crystal & space group & system & functional & result \\
\hline
hexagonal LiSrP & P6$_3$/mmc & at 600 K & DFT-r2SCAN & median mean free path Λ of thermal energy carriers 8.8 nm; median speed of heat-carrying phonons 3.1 km s⁻¹; τ$_{median}$ of heat-conducting phonons 2.8 ps \\
tetragonal Mg$_4$AuZn & I422 & - & DFT-r2SCAN & unscreened free-electron (Drude) plasma energy 6.73 eV; energy of the lowest-lying plasmon 10.34 eV; −ε′/ε″ (633 nm) 2.0; absorptance averaged over the solar spectrum in the opaque limit 16 %; T$_{vis}$ of a 10 nm film 26 %; hyperbolic window width 0.00 eV \\